First-principles data

Q: What does r²SCAN give for Mg₂CoIn₈ (space group P4/mmm)?
A: The 3d-projected electron count per Co site in the occupied bands is 8.0, the normalized first moment of the occupied Co 3d projected density of states about EF is -1.49 eV, the 5s-projected electron count per In site in the occupied bands is 1.2, the normalized first moment of the occupied In 5s projected density of states about EF is -5.30 eV, the 5p-projected electron count per In site in the occupied bands is 2.1 and the normalized first moment of the occupied In 5p projected density of states about EF is -3.50 eV.

Q: What does r²SCAN give for Au₃Ge₄ (space group C2/m)?
A: The 5d-projected electron count per Au site in the occupied bands is 9.5, the normalized first moment of the occupied Au 5d projected density of states about EF is -5.33 eV, the 4s-projected electron count per Ge site in the occupied bands is 1.7, the normalized first moment of the occupied Ge 4s projected density of states about EF is -8.25 eV, the 4p-projected electron count per Ge site in the occupied bands is 2.6 and the normalized first moment of the occupied Ge 4p projected density of states about EF is -3.71 eV.